NaErS2 (R-3m, rhombohedral), holes in the valence band / HSE / highest power factor normalised by the relaxation time at 300 K 16 ×10¹⁰ W/(m K² s) / highest power factor normalised by the relaxation time at 600 K 43 ×10¹⁰ W/(m K² s) / highest power factor normalised by the relaxation time at 900 K 68 ×10¹⁰ W/(m K² s)
hexagonal germanium monoselenide, electrons as charge carriers / HSE06 + spin-orbit coupling / highest power factor normalised by the relaxation time at 300 K 17 ×10¹⁰ W/(m K² s) / highest power factor normalised by the relaxation time at 600 K 52 ×10¹⁰ W/(m K² s) / highest power factor normalised by the relaxation time at 900 K 93 ×10¹⁰ W/(m K² s)
In6TeO12 (R-3), holes / r2SCAN + spin-orbit coupling (remark: The holes are so heavy that they may hop rather than move in bands, which the calculation assumes) / highest power factor normalised by the relaxation time at 300 K 11 ×10¹⁰ W/(m K² s) / highest power factor normalised by the relaxation time at 600 K 14 ×10¹⁰ W/(m K² s) / highest power factor normalised by the relaxation time at 900 K 15 ×10¹⁰ W/(m K² s)
sodalite-type Ca4Al6O12Te, electrons as charge carriers / HSE06 + spin-orbit coupling / highest power factor normalised by the relaxation time at 300 K 2.6 ×10¹⁰ W/(m K² s) / highest power factor normalised by the relaxation time at 600 K 7.2 ×10¹⁰ W/(m K² s) / highest power factor normalised by the relaxation time at 900 K 13 ×10¹⁰ W/(m K² s)
SrCa2As2 (P-3m1, trigonal), electrons as charge carriers / HSE06 + spin-orbit coupling / highest power factor normalised by the relaxation time at 300 K 11 ×10¹⁰ W/(m K² s) / highest power factor normalised by the relaxation time at 600 K 31 ×10¹⁰ W/(m K² s) / highest power factor normalised by the relaxation time at 900 K 51 ×10¹⁰ W/(m K² s)
Sn2Ta2O7 (Fd-3m), electrons / r2SCAN + spin-orbit coupling / highest power factor normalised by the relaxation time at 300 K 17 ×10¹⁰ W/(m K² s) / highest power factor normalised by the relaxation time at 600 K 27 ×10¹⁰ W/(m K² s) / highest power factor normalised by the relaxation time at 900 K 31 ×10¹⁰ W/(m K² s)
Sr3GaP3 (Cmce), electrons / r2SCAN + spin-orbit coupling (remark: The undoped crystal's own electrons and holes change the coefficient by 10 μV/K or more up to 10¹⁸ per cm³ at 900 K, and the second set's often at heavier doping and lower temperature too. Those values hang on the gap, and on giving electrons and holes the same relaxation time. r2SCAN usually makes a gap too narrow. HSE06 gives these bands a gap of 1.37 eV) / highest power factor normalised by the relaxation time at 600 K 10 ×10¹⁰ W/(m K² s) / highest power factor normalised by the relaxation time at 900 K 18 ×10¹⁰ W/(m K² s)
Zn3Te2Se (Cc), electrons / r2SCAN + spin-orbit coupling / highest power factor normalised by the relaxation time at 300 K 1.3 ×10¹⁰ W/(m K² s) / highest power factor normalised by the relaxation time at 600 K 6.5 ×10¹⁰ W/(m K² s) / highest power factor normalised by the relaxation time at 900 K 21 ×10¹⁰ W/(m K² s)
monoclinic Cu2SiS3, electrons as charge carriers / HSE06 + spin-orbit coupling / highest power factor normalised by the relaxation time at 300 K 15 ×10¹⁰ W/(m K² s) / highest power factor normalised by the relaxation time at 600 K 34 ×10¹⁰ W/(m K² s) / highest power factor normalised by the relaxation time at 900 K 48 ×10¹⁰ W/(m K² s)
InGa3As4 (P-43m), electrons / r2SCAN + spin-orbit coupling (remark: The undoped crystal's own electrons and holes change the coefficient by 10 μV/K or more up to 10¹⁸ per cm³ at 900 K, and the second set's often at heavier doping and lower temperature too. Those values hang on the gap, and on giving electrons and holes the same relaxation time. r2SCAN usually makes a gap too narrow. HSE06 gives these bands a gap of 0.89 eV) / highest power factor normalised by the relaxation time at 300 K 0.82 ×10¹⁰ W/(m K² s) / highest power factor normalised by the relaxation time at 600 K 5.5 ×10¹⁰ W/(m K² s) / highest power factor normalised by the relaxation time at 900 K 16 ×10¹⁰ W/(m K² s)
Dy(OH)2Cl (P21/m, monoclinic), electrons as charge carriers / r2SCAN + spin-orbit coupling / highest power factor normalised by the relaxation time at 300 K 4.3 ×10¹⁰ W/(m K² s) / highest power factor normalised by the relaxation time at 600 K 12 ×10¹⁰ W/(m K² s) / highest power factor normalised by the relaxation time at 900 K 22 ×10¹⁰ W/(m K² s)
BaAgAs (P63/mmc, hexagonal), electrons as charge carriers / HSE06 + spin-orbit coupling / highest power factor normalised by the relaxation time at 300 K 20 ×10¹⁰ W/(m K² s) / highest power factor normalised by the relaxation time at 600 K 58 ×10¹⁰ W/(m K² s) / highest power factor normalised by the relaxation time at 900 K 97 ×10¹⁰ W/(m K² s)
beta-tantalum oxynitride, electrons as charge carriers / r2SCAN + spin-orbit coupling / highest power factor normalised by the relaxation time at 300 K 5.7 ×10¹⁰ W/(m K² s) / highest power factor normalised by the relaxation time at 600 K 19 ×10¹⁰ W/(m K² s) / highest power factor normalised by the relaxation time at 900 K 34 ×10¹⁰ W/(m K² s)
Ba2SnSe2S2 (P21/m, monoclinic), electrons as charge carriers / HSE06 + spin-orbit coupling / highest power factor normalised by the relaxation time at 300 K 4.7 ×10¹⁰ W/(m K² s) / highest power factor normalised by the relaxation time at 600 K 16 ×10¹⁰ W/(m K² s) / highest power factor normalised by the relaxation time at 900 K 27 ×10¹⁰ W/(m K² s)
Sr3P4 (Fdd2, orthorhombic), holes in the valence band / HSE06 + spin-orbit coupling / highest power factor normalised by the relaxation time at 300 K 18 ×10¹⁰ W/(m K² s) / highest power factor normalised by the relaxation time at 600 K 26 ×10¹⁰ W/(m K² s) / highest power factor normalised by the relaxation time at 900 K 30 ×10¹⁰ W/(m K² s)
hexagonal yttria (P-3m1, trigonal), holes in the valence band / HSE06 + spin-orbit coupling / maximum S²σ/τ at 300 K for abs(S) ≥ 100 μV/K 10 ×10¹⁰ W/(m K² s)
chalcopyrite ZnSnN2 (I-42d), holes / r2SCAN + spin-orbit coupling (remark: The undoped crystal's own electrons and holes change the coefficient by 10 μV/K or more up to 10¹⁹ per cm³ at 600 K and up to 10²⁰ at 900 K, and the second set's often at heavier doping and lower temperature too. Those values, of which some even have their sign reversed, hang on the gap, and on giving electrons and holes the same relaxation time. r2SCAN usually makes a gap too narrow. HSE06 gives these bands a gap of 1.18 eV) / highest power factor normalised by the relaxation time at 300 K 20 ×10¹⁰ W/(m K² s) / highest power factor normalised by the relaxation time at 600 K 56 ×10¹⁰ W/(m K² s) / highest power factor normalised by the relaxation time at 900 K 91 ×10¹⁰ W/(m K² s)
RuAsP (Pmn21, orthorhombic), electrons as charge carriers / r2SCAN + spin-orbit coupling (remark: The undoped crystal's own electrons and holes change the coefficient by 10 μV/K or more up to 10¹⁸ per cm³ at 600 K and up to 10¹⁹ at 900 K, and the second set's often at heavier doping and lower temperature too. Those values, of which some even have their sign reversed, hang on the gap, and on giving electrons and holes the same relaxation time. r2SCAN usually makes a gap too narrow. HSE06 gives these bands a gap of 0.98 eV) / highest power factor normalised by the relaxation time at 300 K 9.1 ×10¹⁰ W/(m K² s) / highest power factor normalised by the relaxation time at 600 K 27 ×10¹⁰ W/(m K² s) / highest power factor normalised by the relaxation time at 900 K 59 ×10¹⁰ W/(m K² s)
hafnium molybdate (P-3m1, trigonal), electrons as charge carriers / HSE06 + spin-orbit coupling / maximum S²σ/τ at 300 K for abs(S) ≥ 100 μV/K 9.4 ×10¹⁰ W/(m K² s)
LiBaAs (P-6m2, hexagonal), holes in the valence band / r2SCAN + spin-orbit coupling (remark: The undoped crystal's own electrons and holes change the coefficient by 10 μV/K or more up to 10¹⁸ per cm³ at 900 K, and the second set's often at heavier doping and lower temperature too. Those values hang on the gap, and on giving electrons and holes the same relaxation time. r2SCAN usually makes a gap too narrow. HSE06 gives these bands a gap of 1.20 eV) / maximum S²σ/τ at 300 K for abs(S) ≥ 100 μV/K 6.5 ×10¹⁰ W/(m K² s)
Nb2O5 (P21/m), holes / HSE06 + spin-orbit coupling / highest power factor normalised by the relaxation time at 300 K 13 ×10¹⁰ W/(m K² s) / highest power factor normalised by the relaxation time at 600 K 23 ×10¹⁰ W/(m K² s) / highest power factor normalised by the relaxation time at 900 K 26 ×10¹⁰ W/(m K² s)
Ag3Cu3P2S8 (P1, triclinic), electrons as charge carriers / HSE06 + spin-orbit coupling / highest power factor normalised by the relaxation time at 300 K 5.6 ×10¹⁰ W/(m K² s) / highest power factor normalised by the relaxation time at 600 K 15 ×10¹⁰ W/(m K² s) / highest power factor normalised by the relaxation time at 900 K 22 ×10¹⁰ W/(m K² s)
Ca2Sb (I4/mmm, tetragonal), electrons as charge carriers / HSE06 + spin-orbit coupling / highest power factor normalised by the relaxation time at 300 K 6.8 ×10¹⁰ W/(m K² s) / highest power factor normalised by the relaxation time at 600 K 14 ×10¹⁰ W/(m K² s) / highest power factor normalised by the relaxation time at 900 K 28 ×10¹⁰ W/(m K² s)
SnTa2O6 (C2/c, monoclinic), holes in the valence band / HSE06 + spin-orbit coupling / highest power factor normalised by the relaxation time at 300 K 6.9 ×10¹⁰ W/(m K² s) / highest power factor normalised by the relaxation time at 600 K 14 ×10¹⁰ W/(m K² s) / highest power factor normalised by the relaxation time at 900 K 20 ×10¹⁰ W/(m K² s)
SnH5C2PO3 (Cc), holes / HSE06 + spin-orbit coupling / highest power factor normalised by the relaxation time at 300 K 13 ×10¹⁰ W/(m K² s) / highest power factor normalised by the relaxation time at 600 K 18 ×10¹⁰ W/(m K² s) / highest power factor normalised by the relaxation time at 900 K 21 ×10¹⁰ W/(m K² s)
MgSc2SnO6 (R3, rhombohedral), holes in the valence band / r2SCAN + spin-orbit coupling / highest power factor normalised by the relaxation time at 300 K 29 ×10¹⁰ W/(m K² s) / highest power factor normalised by the relaxation time at 600 K 29 ×10¹⁰ W/(m K² s) / highest power factor normalised by the relaxation time at 900 K 26 ×10¹⁰ W/(m K² s)
BiTe2 (C2/m, monoclinic), electrons as charge carriers / r2SCAN + spin-orbit coupling (remark: The undoped crystal's own electrons and holes change the coefficient by 10 μV/K or more up to 10¹⁸ per cm³ at 300 K, up to 10¹⁹ at 600 K and up to 10²⁰ at 900 K, and the second set's often at heavier doping and lower temperature too. Those values, of which some even have their sign reversed, hang on the gap, and on giving electrons and holes the same relaxation time. r2SCAN usually makes a gap too narrow. HSE06 gives these bands a gap of 0.15 eV) / highest power factor normalised by the relaxation time at 300 K 5.8 ×10¹⁰ W/(m K² s) / highest power factor normalised by the relaxation time at 600 K 17 ×10¹⁰ W/(m K² s) / highest power factor normalised by the relaxation time at 900 K 24 ×10¹⁰ W/(m K² s)
RuGa3 (P42/mnm, tetragonal), electrons as charge carriers / r2SCAN + spin-orbit coupling (remark: The undoped crystal's own electrons and holes change the coefficient by 10 μV/K or more up to 10¹⁸ per cm³ at 600 K and up to 10²⁰ at 900 K, and the second set's often at heavier doping and lower temperature too. Those values, of which some even have their sign reversed, hang on the gap, and on giving electrons and holes the same relaxation time. HSE06 gives these bands a gap of 0.80 eV) / highest power factor normalised by the relaxation time at 300 K 14 ×10¹⁰ W/(m K² s) / highest power factor normalised by the relaxation time at 600 K 30 ×10¹⁰ W/(m K² s) / highest power factor normalised by the relaxation time at 900 K 39 ×10¹⁰ W/(m K² s)
CaMgP2Se6 (R3, rhombohedral), electrons as charge carriers / HSE06 + spin-orbit coupling / highest power factor normalised by the relaxation time at 300 K 17 ×10¹⁰ W/(m K² s) / highest power factor normalised by the relaxation time at 600 K 32 ×10¹⁰ W/(m K² s) / highest power factor normalised by the relaxation time at 900 K 43 ×10¹⁰ W/(m K² s)
Mo3Al8 (C2/m, monoclinic), electrons as charge carriers / r2SCAN + spin-orbit coupling (remark: The undoped crystal's own electrons and holes change the coefficient by 10 μV/K or more up to 10²⁰ per cm³ at 300 K, up to 10²⁰ at 600 K and up to 10²⁰ at 900 K, and the second set's often at heavier doping and lower temperature too. Those values hang on the overlap, and on giving electrons and holes the same relaxation time. HSE06 gives these bands a gap of 0.18 eV) / highest power factor normalised by the relaxation time at 300 K 3.2 ×10¹⁰ W/(m K² s) / highest power factor normalised by the relaxation time at 600 K 9.7 ×10¹⁰ W/(m K² s) / highest power factor normalised by the relaxation time at 900 K 16 ×10¹⁰ W/(m K² s)
La3SnO6 (R-3, rhombohedral), holes in the valence band / HSE06 + spin-orbit coupling (remark: The holes are so heavy that they may hop rather than move in bands, which the calculation assumes) / highest power factor normalised by the relaxation time at 300 K 5.0 ×10¹⁰ W/(m K² s) / highest power factor normalised by the relaxation time at 600 K 3.8 ×10¹⁰ W/(m K² s) / highest power factor normalised by the relaxation time at 900 K 2.8 ×10¹⁰ W/(m K² s)
thallium metaphosphate (P21/c, monoclinic), holes in the valence band / r2SCAN + spin-orbit coupling / highest power factor normalised by the relaxation time at 300 K 13 ×10¹⁰ W/(m K² s) / highest power factor normalised by the relaxation time at 600 K 23 ×10¹⁰ W/(m K² s) / highest power factor normalised by the relaxation time at 900 K 27 ×10¹⁰ W/(m K² s)